r2SCAN meta-GGA predicts that YTaAl (space group P4/nmm) has an unscreened free-carrier plasma energy ħω_p of 3.38 eV, a minimum Drude plasma frequency over polarization directions of 1.51 eV, a lowest plasmon frequency of 15.37 eV, a plasmonic quality factor −ε1/ε2 at 633 nm of 0.08, a solar absorptivity of the opaque material of 45 % and a visible light transmittance of a 10 nm film of 29 %.
DFT (PBEsol) predicts that Zr(U) in B3ReU (space group P6_3/mmc) (1/12 substitution) has an average DOS within approximately ±0.4 eV of the Fermi level of 0.663 states/eV per atom.
HSE06 hybrid DFT predicts that TiZrCu (space group I4mm) has a theoretical electronic band gap of 0.00 eV.
r2SCAN+rVV10 predicts that Ba6Br3SbTe2 (space group C2/m) has a Ba–Sb nearest-neighbor distance of 3.36 Å, a Ba–Br nearest-neighbor distance of 3.41 Å and a Ba–Te nearest-neighbor distance of 3.42 Å.
r2SCAN+rVV10 gives Ca6Se5Te (space group C2/m) a Ca–Se nearest-neighbor distance of 2.90 Å and a Ca–Te nearest-neighbor distance of 3.08 Å.
r2SCAN meta-GGA gives K2NiF4-type Ca2O4Si (101) (top layer a half-occupied layer of Ca, then O, from the bulk band edges) a conduction band minimum below the vacuum level of -1.48 eV.
r2SCAN meta-GGA gives La3Rh2Al9 (space group Immm) a reflectivity at 450 nm of 53 %, a reflectivity at 550 nm of 55 %, a reflectivity at 633 nm of 56 % and a reflectivity at 650 nm of 56 %.
r2SCAN+rVV10 predicts that NaRb2Sb2Sc (space group Ibam) has a rubidium 4p occupation number per atom of 6.0, a mean energy of the filled rubidium 4p states measured from the valence band edge of -11.96 eV, a scandium 3d occupation number per atom of 1.7, a mean energy of the filled scandium 3d states measured from the valence band edge of -1.15 eV, an antimony 5s occupation number per atom of 1.7 and a mean energy of the filled antimony 5s states measured from the valence band edge of -8.09 eV.